Simulation summary

r2SCAN+rVV10 run on potassium scandium bismuth selenide (K2Sc2Bi2Se) (I4/mmm, #139) finished: bare conduction-electron plasma energy Ep = 1.56 eV, minimum unscreened plasma energy over polarizations = 1.38 eV, lowest plasmon frequency = 11.76 eV, percentage of solar radiation absorbed by an opaque slab = 64 %, fraction of daylight transmitted by a 10-nm-thick film = 36 %, hyperbolic bandwidth = 0.00 eV
r²SCAN run on Zr4CSb2As (P-3m1, #164) finished: bare conduction-electron plasma energy Ep = 3.14 eV, minimum unscreened plasma energy over polarizations = 2.79 eV, lowest plasmon frequency = 17.78 eV, percentage of solar radiation absorbed by an opaque slab = 47 %, fraction of daylight transmitted by a 10-nm-thick film = 25 %, hyperbolic bandwidth = 0.00 eV
r²SCAN run on ordered TiGe0.5Si1.5 (C2221, #20) finished: bare conduction-electron plasma energy Ep = 5.15 eV, minimum unscreened plasma energy over polarizations = 4.93 eV, lowest plasmon frequency = 19.29 eV, percentage of solar radiation absorbed by an opaque slab = 45 %, fraction of daylight transmitted by a 10-nm-thick film = 23 %, hyperbolic bandwidth = 0.00 eV
r²SCAN run on LaRhPtSn2 intermetallic (P4/nmm, #129) finished: bare conduction-electron plasma energy Ep = 3.60 eV, minimum unscreened plasma energy over polarizations = 1.88 eV, lowest plasmon frequency = 12.62 eV, plasmonic FOM (−Re ε/Im ε) at 633 nm = 0.03, percentage of solar radiation absorbed by an opaque slab = 45 %, fraction of daylight transmitted by a 10-nm-thick film = 29 %
r²SCAN run on scandium nickel boride (Sc3NiB7) (Cmcm, #63) finished: bare conduction-electron plasma energy Ep = 2.92 eV, minimum unscreened plasma energy over polarizations = 1.93 eV, lowest plasmon frequency = 20.10 eV, percentage of solar radiation absorbed by an opaque slab = 50 %, fraction of daylight transmitted by a 10-nm-thick film = 34 %, hyperbolic bandwidth = 0.00 eV
r²SCAN run on Lu6Zn23 (Fm-3m) finished: bare conduction-electron plasma energy Ep = 3.40 eV, lowest plasmon frequency = 13.44 eV, plasmonic FOM (−Re ε/Im ε) at 633 nm = 0.24, percentage of solar radiation absorbed by an opaque slab = 36 %, fraction of daylight transmitted by a 10-nm-thick film = 17 %, avg. Im ε_inter for λ from 800 to 2500 nm = 49
r²SCAN run on Sc3HfRh4 intermetallic (R-3m, #166) finished: bare conduction-electron plasma energy Ep = 5.17 eV, minimum unscreened plasma energy over polarizations = 5.10 eV, lowest plasmon frequency = 11.47 eV, plasmonic FOM (−Re ε/Im ε) at 633 nm = 0.34, percentage of solar radiation absorbed by an opaque slab = 45 %, fraction of daylight transmitted by a 10-nm-thick film = 45 %
r²SCAN run on Y5Al3 (I4/mcm) finished: bare conduction-electron plasma energy Ep = 2.33 eV, minimum unscreened plasma energy over polarizations = 1.75 eV, lowest plasmon frequency = 13.00 eV, plasmonic FOM (−Re ε/Im ε) at 633 nm = 0.17, percentage of solar radiation absorbed by an opaque slab = 43 %, fraction of daylight transmitted by a 10-nm-thick film = 32 %
r²SCAN run on molybdenum manganese iridium silicide (MoMnIrSi) (F-43m, #216) finished: bare conduction-electron plasma energy Ep = 2.86 eV, lowest plasmon frequency = 20.22 eV, percentage of solar radiation absorbed by an opaque slab = 47 %, fraction of daylight transmitted by a 10-nm-thick film = 12 %, avg. Im ε_inter for λ from 800 to 2500 nm = 14
r²SCAN run on LaY2MgCo intermetallic (P4/mmm, #123) finished: bare conduction-electron plasma energy Ep = 3.52 eV, minimum unscreened plasma energy over polarizations = 3.41 eV, lowest plasmon frequency = 10.93 eV, plasmonic FOM (−Re ε/Im ε) at 633 nm = 0.38, percentage of solar radiation absorbed by an opaque slab = 38 %, fraction of daylight transmitted by a 10-nm-thick film = 31 %
r²SCAN run on Mg7Zr2 intermetallic (P-31m, #162) finished: bare conduction-electron plasma energy Ep = 2.65 eV, lowest plasmon frequency = 12.36 eV, plasmonic FOM (−Re ε/Im ε) at 633 nm = 0.44, percentage of solar radiation absorbed by an opaque slab = 32 %, fraction of daylight transmitted by a 10-nm-thick film = 16 %, hyperbolic bandwidth = 0.00 eV
r²SCAN run on CaPdZnSn2 intermetallic (I-4m2, #119) finished: bare conduction-electron plasma energy Ep = 5.17 eV, minimum unscreened plasma energy over polarizations = 4.92 eV, lowest plasmon frequency = 12.43 eV, percentage of solar radiation absorbed by an opaque slab = 45 %, fraction of daylight transmitted by a 10-nm-thick film = 30 %, hyperbolic bandwidth = 0.00 eV
r²SCAN run on ordered Pd3Sn0.75Si0.25 (P4/mmm, #123) finished: bare conduction-electron plasma energy Ep = 1.84 eV, minimum unscreened plasma energy over polarizations = 1.79 eV, plasmonic FOM (−Re ε/Im ε) at 633 nm = 0.27, percentage of solar radiation absorbed by an opaque slab = 35 %, fraction of daylight transmitted by a 10-nm-thick film = 15 %, hyperbolic bandwidth = 0.00 eV
r²SCAN run on ZrNi6Zn6 intermetallic (Immm, #71) finished: bare conduction-electron plasma energy Ep = 3.86 eV, minimum unscreened plasma energy over polarizations = 2.68 eV, lowest plasmon frequency = 14.05 eV, plasmonic FOM (−Re ε/Im ε) at 633 nm = 0.62, percentage of solar radiation absorbed by an opaque slab = 33 %, fraction of daylight transmitted by a 10-nm-thick film = 25 %
r²SCAN run on HfZr2NiAu2Al3 (Amm2, #38) finished: bare conduction-electron plasma energy Ep = 2.36 eV, minimum unscreened plasma energy over polarizations = 1.55 eV, lowest plasmon frequency = 15.80 eV, percentage of solar radiation absorbed by an opaque slab = 44 %, fraction of daylight transmitted by a 10-nm-thick film = 22 %, hyperbolic bandwidth = 0.00 eV
r²SCAN run on YMg3Au4 (P4/mmm) finished: bare conduction-electron plasma energy Ep = 6.95 eV, minimum unscreened plasma energy over polarizations = 6.78 eV, lowest plasmon frequency = 10.57 eV, plasmonic FOM (−Re ε/Im ε) at 633 nm = 1.9, percentage of solar radiation absorbed by an opaque slab = 20 %, fraction of daylight transmitted by a 10-nm-thick film = 36 %
r²SCAN run on Sr2Au intermetallic (Pnnm, #58) finished: bare conduction-electron plasma energy Ep = 3.19 eV, minimum unscreened plasma energy over polarizations = 2.68 eV, lowest plasmon frequency = 3.69 eV, energy width of the transparent range above the plasmon = 0.19 eV, plasmonic FOM (−Re ε/Im ε) at 633 nm = 0.93, percentage of solar radiation absorbed by an opaque slab = 37 %
r²SCAN run on Mg8Sn2Bi intermetallic (C2/m, #12) finished: bare conduction-electron plasma energy Ep = 4.64 eV, minimum unscreened plasma energy over polarizations = 4.11 eV, lowest plasmon frequency = 12.33 eV, plasmonic FOM (−Re ε/Im ε) at 633 nm = 0.48, percentage of solar radiation absorbed by an opaque slab = 29 %, fraction of daylight transmitted by a 10-nm-thick film = 15 %
r²SCAN run on GaHfTa2N2 (P63/mmc) finished: bare conduction-electron plasma energy Ep = 4.33 eV, minimum unscreened plasma energy over polarizations = 3.09 eV, lowest plasmon frequency = 19.12 eV, percentage of solar radiation absorbed by an opaque slab = 42 %, fraction of daylight transmitted by a 10-nm-thick film = 16 %, hyperbolic bandwidth = 0.00 eV
r²SCAN run on YSc2In intermetallic (I-4m2, #119) finished: bare conduction-electron plasma energy Ep = 2.13 eV, minimum unscreened plasma energy over polarizations = 1.96 eV, lowest plasmon frequency = 12.77 eV, plasmonic FOM (−Re ε/Im ε) at 633 nm = 0.18, percentage of solar radiation absorbed by an opaque slab = 45 %, fraction of daylight transmitted by a 10-nm-thick film = 29 %
r²SCAN run on Y4Ni3Si (Pmm2) finished: bare conduction-electron plasma energy Ep = 2.87 eV, minimum unscreened plasma energy over polarizations = 1.62 eV, lowest plasmon frequency = 13.64 eV, plasmonic FOM (−Re ε/Im ε) at 633 nm = 0.24, percentage of solar radiation absorbed by an opaque slab = 41 %, fraction of daylight transmitted by a 10-nm-thick film = 27 %
r²SCAN run on In7Sn (Fm-3m) finished: bare conduction-electron plasma energy Ep = 8.98 eV, plasmonic FOM (−Re ε/Im ε) at 633 nm = 2.4, percentage of solar radiation absorbed by an opaque slab = 10 %, fraction of daylight transmitted by a 10-nm-thick film = 13 %, avg. Im ε_inter for λ from 800 to 2500 nm = 47
r²SCAN run on Nb2V3Ni (P63/mmc) finished: bare conduction-electron plasma energy Ep = 3.27 eV, minimum unscreened plasma energy over polarizations = 3.06 eV, lowest plasmon frequency = 9.81 eV, percentage of solar radiation absorbed by an opaque slab = 37 %, fraction of daylight transmitted by a 10-nm-thick film = 14 %, hyperbolic bandwidth = 0.00 eV
r2SCAN+rVV10 run on BaGa2Bi2 (I4/mmm) finished: bare conduction-electron plasma energy Ep = 5.43 eV, minimum unscreened plasma energy over polarizations = 1.08 eV, lowest plasmon frequency = 11.02 eV, percentage of solar radiation absorbed by an opaque slab = 40 %, fraction of daylight transmitted by a 10-nm-thick film = 21 %, hyperbolic bandwidth = 0.56 eV
r²SCAN run on CaAg2Au4Al (R-3m) finished: bare conduction-electron plasma energy Ep = 6.00 eV, minimum unscreened plasma energy over polarizations = 4.72 eV, lowest plasmon frequency = 11.29 eV, plasmonic FOM (−Re ε/Im ε) at 633 nm = 1.1, percentage of solar radiation absorbed by an opaque slab = 24 %, fraction of daylight transmitted by a 10-nm-thick film = 27 %
r²SCAN run on calcium aluminum silicide (CaAlSi2) (P-3m1, #164) finished: bare conduction-electron plasma energy Ep = 2.64 eV, minimum unscreened plasma energy over polarizations = 1.54 eV, lowest plasmon frequency = 14.67 eV, interband transition threshold = 0.43 eV, percentage of solar radiation absorbed by an opaque slab = 59 %, fraction of daylight transmitted by a 10-nm-thick film = 31 %
r²SCAN run on PtAg intermetallic (P-6m2, #187) finished: bare conduction-electron plasma energy Ep = 7.21 eV, minimum unscreened plasma energy over polarizations = 5.69 eV, lowest plasmon frequency = 22.59 eV, plasmonic FOM (−Re ε/Im ε) at 633 nm = 0.48, percentage of solar radiation absorbed by an opaque slab = 33 %, fraction of daylight transmitted by a 10-nm-thick film = 30 %
r²SCAN run on Ba2MgAg (Cmcm) finished: bare conduction-electron plasma energy Ep = 2.94 eV, minimum unscreened plasma energy over polarizations = 2.88 eV, lowest plasmon frequency = 7.80 eV, plasmonic FOM (−Re ε/Im ε) at 633 nm = 0.48, percentage of solar radiation absorbed by an opaque slab = 37 %, fraction of daylight transmitted by a 10-nm-thick film = 36 %
r²SCAN run on La2RuPd (P4/mmm) finished: bare conduction-electron plasma energy Ep = 3.29 eV, minimum unscreened plasma energy over polarizations = 3.22 eV, lowest plasmon frequency = 11.06 eV, percentage of solar radiation absorbed by an opaque slab = 41 %, fraction of daylight transmitted by a 10-nm-thick film = 20 %, hyperbolic bandwidth = 0.00 eV
r²SCAN run on ytterbium iron phosphide (YbFe2P2) (I4/mmm, #139) finished: bare conduction-electron plasma energy Ep = 3.05 eV, minimum unscreened plasma energy over polarizations = 2.96 eV, lowest plasmon frequency = 20.89 eV, percentage of solar radiation absorbed by an opaque slab = 50 %, fraction of daylight transmitted by a 10-nm-thick film = 30 %, hyperbolic bandwidth = 0.00 eV
r2SCAN+rVV10 run on Ta2NiSe4S2 (C2/m, #12) finished: bare conduction-electron plasma energy Ep = 2.18 eV, minimum unscreened plasma energy over polarizations = 0.30 eV, lowest plasmon frequency = 9.26 eV, percentage of solar radiation absorbed by an opaque slab = 64 %, fraction of daylight transmitted by a 10-nm-thick film = 42 %, hyperbolic bandwidth = 0.40 eV
r²SCAN run on Ag4Au3In2 (P-1) finished: bare conduction-electron plasma energy Ep = 7.06 eV, minimum unscreened plasma energy over polarizations = 6.45 eV, plasmonic FOM (−Re ε/Im ε) at 633 nm = 1.3, percentage of solar radiation absorbed by an opaque slab = 19 %, fraction of daylight transmitted by a 10-nm-thick film = 28 %, hyperbolic bandwidth = 0.00 eV